## Sr2PtH4 (No. 139)
LDA+SOC results
shear modulus (Hill average): 29.20 GPa
Young's modulus (Hill average): 74.09 GPa
elastic constant C11: 96.63 GPa
elastic constant C12: 32.57 GPa
elastic constant C13: 31.56 GPa

## ordered Y2AsTe0.5Se0.5 (No. 10)
r2SCAN+rVV10 results
electrons per atom (filled shells, Y 4d): 2.1
electrons per atom (filled shells, As 4s): 1.5
band centre from the Fermi level (filled shells, As 4s): -11.46 eV
electrons per atom (filled shells, As 4p): 3.9
band centre from the Fermi level (filled shells, As 4p): -3.36 eV
electrons per atom (filled shells, Te 5s): 1.6

## In2ZrF6 (C2/m), O substituting for F (site 1 of 2), 1 in 18
HSE results
calculated widest gap near the Fermi level: 1.609 eV
calculated gap between filled and empty levels: 1.145 eV
net spin moment of the cell: 1 μB
largest spin moment on one atom: 0.139 μB

## NiB (Cmcm)
HISS results
remark: without LO-TO splitting
highest zone-center phonon frequency: 816 cm-1

## C12H16O3 (P-1)
r2SCAN+rVV10 results
energy above hull: 131 meV/atom
cohesive energy: 4.75 eV/atom
density: 1.33 g/cm³

## Na4TcN3 (Cc)
r2SCAN shifted to the HSE06 gap results
refractive index at long wavelengths: 2.09
electronic permittivity: 4.37
refractive index at 589 nm: 2.20
birefringence at long wavelengths: 0.220
birefringence at 589 nm: 0.230
Abbe number: 12

## Na2TeF6 (No. 162)
HSE results
lowest optical phonon at the zone centre (negative if imaginary): -71.74 cm⁻¹

## Na3CuAs3 (C2/m)
r²SCAN results
plasma frequency: 2.61 eV
rms Fermi velocity: 4.69 ×10⁵ m/s
resistivity times mean free path: 34.5 ×10⁻¹⁶ Ω m²
lowest plasma frequency: 1.89 eV
highest plasma frequency: 3.39 eV
resistivity times mean free path along best axis: 21.0 ×10⁻¹⁶ Ω m²